When a neutral gallium-on-aluminum antisite (Ga_Al) in AlGaIn₂As₄ in R3m (32-atom host supercell, chemical potentials taken from the elemental phases) is calculated with DFT-r2SCAN, the ΔE_f is 0.4 eV.
We ran DFT-PBEsol on a neutral carbon interstitial defect (Cᵢ) in In₃Ag₃Ni₄ in P-3m1 (30-atom host supercell, chemical potentials taken from the elemental phases) and found that its ΔE_f is 0.5 eV.
When a neutral Sr vacancy in LiSr3IrO6 in C2/c (site 4e at 0 0.39 0.25, Sr-rich) is calculated with DFT-r2SCAN, the ΔE_f is 6.2 eV.
We ran rev-vdW-DF2 on a neutral missing lanthanum atom (V_La) in Al₄NiLaGe₂ in R-3m (32-atom host supercell, chemical potentials taken from the elemental phases) (remark: doubtful: it includes the strain energy of another functional's geometry) and found that its ΔE_f is 3.9 eV.
When a neutral missing platinum atom (V_Pt) in PtRu₆ in C2/m (ruthenium-rich, 35 atoms/cell) is calculated with r²SCAN+SOC (remark: doubtful: it includes the strain energy of another functional's geometry), the ΔE_f is 3.0 eV.
When a neutral missing tellurium atom (V_Te) in Mg₂Sr₂Li₂SiTe₃ in Pm (tellurium-rich environment) is calculated with DFT-r2SCAN, the ΔE_f is 4.1 eV.
We ran DFT (LDA) on a neutral hydrogen interstitial defect (Hᵢ) in SnSr₂Sb₂ in P4/mbm (30-atom host supercell, chemical potentials taken from the elemental phases) (remark: doubtful: it includes the strain energy of another functional's geometry) and found that its ΔE_f is 0.0 eV.
We ran DFT-HSE06 on a neutral missing selenium atom (V_Se) (site 1 of 3) in Sn₄CaSe₅ in Immm (30-atom host supercell, chemical potentials taken from the elemental phases) (remark: doubtful: it includes the strain energy of another functional's geometry) and found that its ΔE_f is 3.0 eV.
When a neutral native calcium interstitial (Caᵢ) in Ca₃STe₂ in P-3m1 (24-atom host supercell, chemical potentials taken from the elemental phases) is calculated with MACE-MPA-0+D3(BJ) (machine-learned potential), the ΔE_f is 2.8 eV.
When a neutral Se vacancy (site 1 of 9) in Ta2Sn3SSe9 in P1 (30-atom cell, from the pure elements) is calculated with DFT (LDA) (remark: doubtful: it includes the strain energy of another functional's geometry), the ΔE_f is 2.1 eV.
When a neutral missing titanium atom (V_Ti) (site 1 of 2) in Ti₂HfSiO₈ in P2 (24-atom host supercell, chemical potentials taken from the elemental phases) is calculated with MACE-MPA-0 (machine-learned potential), the ΔE_f is 13.6 eV.
We ran r²SCAN+rVV10 on a neutral S vacancy in GeSb4S7 in P21/m (site 2e at 0.01 0.25 0.61, S-rich) and found that its ΔE_f is 1.6 eV.
We ran r²SCAN-L on a neutral B-on-Ni antisite in Mg2Ni3B in R-3m (24-atom cell, from the pure elements) (remark: doubtful: it includes the strain energy of another functional's geometry) and found that its ΔE_f is 1.0 eV.
When a neutral O interstitial in AlB4N5 in I-4 (30-atom cell, from the pure elements) is calculated with WC (remark: doubtful: it includes the strain energy of another functional's geometry), the ΔE_f is 3.6 eV.
We ran BEEF-vdW on a neutral N interstitial in BaAuZnIn in R3m (32-atom cell, from the pure elements) (remark: doubtful: it includes the strain energy of another functional's geometry) and found that its ΔE_f is -0.3 eV.
We ran DFT-r2SCAN on a neutral native magnesium interstitial (Mgᵢ) in WMg₂SrN₄ in Pmn2₁ (32-atom host supercell, chemical potentials taken from the elemental phases) and found that its ΔE_f is 4.6 eV.